When monoclinic Na$_3$Li$_2$Cu$_3$Ti$_4$O$_{12}$ [C2/m, no. 12] (window: 50 135) is calculated with r²SCAN+U, the strongest infrared line between 50 and 135 cm⁻¹ is 105 cm⁻¹, the strength of the strongest infrared line between 50 and 135 cm⁻¹ is 13 km/mol per formula unit, the strength per volume of all the infrared lines between 50 and 135 cm⁻¹ is 0.08 km/mol per Å³, the share of the strongest infrared line between 50 and 135 cm⁻¹ in the strength of all is 0.00 % and the highest vibration at Γ, without the longitudinal shift is 746 cm⁻¹.